r2SCAN run on Hf₃Zr₂NbN₆ (C2/m, no. 12) finished: energy above the ground-state hull = 60 meV per atom, energy of cohesion = 7.27 eV atom⁻¹, total density of states (TDOS) at E_F = 0.28 per eV per atom, band value of the electronic specific heat coefficient = 7.9 mJ/(mol K²), crystal density = 10.64 g/cm^3, heat of formation with spin-orbit effects included = -1.794 eV atom⁻¹
r2SCAN+U run on paramontroseite VO2 (Pnma) finished: energy above the ground-state hull = 81 meV per atom, total density of states (TDOS) at E_F = 0.07 per eV per atom, band value of the electronic specific heat coefficient = 0.51 mJ/(mol K²), crystal density = 4.30 g/cm^3; vs expt.: density 4 g/cm³ (paramontroseite, orthorhombic)
r2SCAN+rVV10 run on In₃Te (Pmmn, no. 59) finished: energy above the ground-state hull = 137 meV per atom, energy of cohesion = 2.69 eV atom⁻¹, total density of states (TDOS) at E_F = 0.36 per eV per atom, band value of the electronic specific heat coefficient = 3.40 mJ/(mol K²), crystal density = 6.95 g/cm^3, heat of formation with spin-orbit effects included = -0.079 eV atom⁻¹
r2SCAN run on Mg₆AgAl₂ (P6̄2m, no. 189) finished: energy above the ground-state hull = 24 meV per atom, energy of cohesion = 2.30 eV atom⁻¹, total density of states (TDOS) at E_F = 0.38 per eV per atom, band value of the electronic specific heat coefficient = 8.10 mJ/(mol K²), crystal density = 2.83 g/cm^3
r2SCAN run on TiFeIn₅ (P4/mmm, no. 123) finished: energy above the ground-state hull = 130 meV per atom, energy of cohesion = 3.04 eV atom⁻¹, total density of states (TDOS) at E_F = 0.49 per eV per atom, band value of the electronic specific heat coefficient = 7.98 mJ/(mol K²), crystal density = 7.74 g/cm^3
r2SCAN run on Cu₂AsTeSe₂ (Cmc2₁, no. 36) finished: energy above the ground-state hull = 63 meV per atom, energy of cohesion = 3.09 eV atom⁻¹, total density of states (TDOS) at E_F = 0.55 per eV per atom, band value of the electronic specific heat coefficient = 7.74 mJ/(mol K²), crystal density = 5.61 g/cm^3, heat of formation with spin-orbit effects included = -0.091 eV atom⁻¹
r2SCAN+rVV10 run on La₆Sn₂AsTe₃ (C2/m, no. 12) finished: energy above the ground-state hull = 13 meV per atom, energy of cohesion = 5.16 eV atom⁻¹, total density of states (TDOS) at E_F = 0.24 per eV per atom, band value of the electronic specific heat coefficient = 6.8 mJ/(mol K²), crystal density = 6.25 g/cm^3, heat of formation with spin-orbit effects included = -1.583 eV atom⁻¹
r2SCAN run on NiPt2 (C2/m) finished: energy above the ground-state hull = 30 meV per atom, energy of cohesion = 5.43 eV atom⁻¹, total density of states (TDOS) at E_F = 0.75 per eV per atom, band value of the electronic specific heat coefficient = 5.28 mJ/(mol K²), crystal density = 17.74 g/cm^3, heat of formation with spin-orbit effects included = -0.081 eV atom⁻¹
r2SCAN+U+rVV10 run on TlMgFe₂Cl₈ (P1̄, no. 2) finished: energy above the ground-state hull = 81 meV per atom, total density of states (TDOS) at E_F = 0.75 per eV per atom, band value of the electronic specific heat coefficient = 21.2 mJ/(mol K²), crystal density = 3.51 g/cm^3, heat of formation with spin-orbit effects included = -1.305 eV atom⁻¹
r2SCAN run on Mg₁₄HfZn (Amm2, no. 38) finished: energy above the ground-state hull = 66 meV per atom, energy of cohesion = 1.95 eV atom⁻¹, total density of states (TDOS) at E_F = 0.40 per eV per atom, band value of the electronic specific heat coefficient = 15.2 mJ/(mol K²), crystal density = 2.80 g/cm^3, heat of formation with spin-orbit effects included = 0.035 eV atom⁻¹
r2SCAN run on NiRh₃Al₄ (P4/mmm, no. 123) finished: energy above the ground-state hull = 13 meV per atom, energy of cohesion = 5.45 eV atom⁻¹, total density of states (TDOS) at E_F = 0.38 per eV per atom, band value of the electronic specific heat coefficient = 7.20 mJ/(mol K²), crystal density = 7.67 g/cm^3
r2SCAN run on Ti₅Ni₄Zn (P4/mmm, no. 123) finished: energy above the ground-state hull = 60 meV per atom, energy of cohesion = 4.66 eV atom⁻¹, total density of states (TDOS) at E_F = 0.82 per eV per atom, band value of the electronic specific heat coefficient = 19.3 mJ/(mol K²), crystal density = 6.45 g/cm^3
r2SCAN run on ordered LaIn₀.₅Ga₀.₅ (Fm3̄m, no. 225) finished: energy above the ground-state hull = 68 meV per atom, energy of cohesion = 3.88 eV atom⁻¹, total density of states (TDOS) at E_F = 0.43 per eV per atom, band value of the electronic specific heat coefficient = 2.04 mJ/(mol K²), crystal density = 6.61 g/cm^3
r2SCAN run on Mn4SbSe8 (R-3m) finished: energy above the ground-state hull = 52 meV per atom, energy of cohesion = 3.35 eV atom⁻¹, total density of states (TDOS) at E_F = 0.28 per eV per atom, band value of the electronic specific heat coefficient = 8.6 mJ/(mol K²), crystal density = 5.21 g/cm^3, heat of formation with spin-orbit effects included = -0.608 eV atom⁻¹
r2SCAN run on KNa₄Pd₃F₁₂ (Im3̄, no. 204) finished: energy above the ground-state hull = 18 meV per atom, energy of cohesion = 3.65 eV atom⁻¹, total density of states (TDOS) at E_F = 0.61 per eV per atom, band value of the electronic specific heat coefficient = 28.6 mJ/(mol K²), crystal density = 4.12 g/cm^3
r2SCAN+rVV10 run on Rb₃Cu₂AuCl₈ (P3̄m1, no. 164) finished: energy above the ground-state hull = 90 meV per atom, energy of cohesion = 3.13 eV atom⁻¹, total density of states (TDOS) at E_F = 0.31 per eV per atom, band value of the electronic specific heat coefficient = 10.1 mJ/(mol K²), crystal density = 3.82 g/cm^3, heat of formation with spin-orbit effects included = -1.335 eV atom⁻¹
r2SCAN run on CsCl-type TmIr finished: energy above the ground-state hull = 0.0 meV per atom, total density of states (TDOS) at E_F = 0.34 per eV per atom, band value of the electronic specific heat coefficient = 1.58 mJ/(mol K²), crystal density = 15.91 g/cm^3, total mag. moment w/o 4f contribution = 0.05 μB per formula unit, heat of formation with spin-orbit effects included = -1.059 eV atom⁻¹
r2SCAN run on Ca4ScHf3As8 (R-3m) finished: energy above the ground-state hull = 10 meV per atom, energy of cohesion = 4.77 eV atom⁻¹, total density of states (TDOS) at E_F = 0.17 per eV per atom, band value of the electronic specific heat coefficient = 6.6 mJ/(mol K²), crystal density = 6.08 g/cm^3, heat of formation with spin-orbit effects included = -1.369 eV atom⁻¹
r2SCAN run on SrScGa (P4/nmm, no. 129) finished: energy above the ground-state hull = 84 meV per atom, energy of cohesion = 3.28 eV atom⁻¹, total density of states (TDOS) at E_F = 0.45 per eV per atom, band value of the electronic specific heat coefficient = 3.18 mJ/(mol K²), crystal density = 3.99 g/cm^3
r2SCAN run on LaRhCuGa₂ (P4/nmm, no. 129) finished: energy above the ground-state hull = 43 meV per atom, energy of cohesion = 4.44 eV atom⁻¹, total density of states (TDOS) at E_F = 0.74 per eV per atom, band value of the electronic specific heat coefficient = 8.75 mJ/(mol K²), crystal density = 7.91 g/cm^3
r2SCAN run on Ni3Si2 (Fdd2) finished: energy above the ground-state hull = 80 meV per atom, energy of cohesion = 5.09 eV atom⁻¹, total density of states (TDOS) at E_F = 0.29 per eV per atom, band value of the electronic specific heat coefficient = 3.40 mJ/(mol K²), crystal density = 7.19 g/cm^3; vs expt.: Ni3Si2 (Cmc21): density 6.72 g/cm³ (X-ray)
r2SCAN run on Y₄FeSn (P1̄, no. 2) finished: energy above the ground-state hull = 105 meV per atom, energy of cohesion = 4.35 eV atom⁻¹, total density of states (TDOS) at E_F = 0.48 per eV per atom, band value of the electronic specific heat coefficient = 6.78 mJ/(mol K²), crystal density = 5.33 g/cm^3, heat of formation with spin-orbit effects included = -0.285 eV atom⁻¹
r2SCAN run on Cu₂NpIrO₈ (Cmmm, no. 65) finished: energy above the ground-state hull = 42 meV per atom, energy of cohesion = 4.96 eV atom⁻¹, total density of states (TDOS) at E_F = 0.16 per eV per atom, band value of the electronic specific heat coefficient = 4.6 mJ/(mol K²), crystal density = 8.59 g/cm^3, heat of formation with spin-orbit effects included = -1.464 eV atom⁻¹
r2SCAN run on Sc2HfAl3 (Imma) finished: energy above the ground-state hull = 46 meV per atom, energy of cohesion = 4.63 eV atom⁻¹, total density of states (TDOS) at E_F = 0.66 per eV per atom, band value of the electronic specific heat coefficient = 9.30 mJ/(mol K²), crystal density = 5.08 g/cm^3, heat of formation with spin-orbit effects included = -0.431 eV atom⁻¹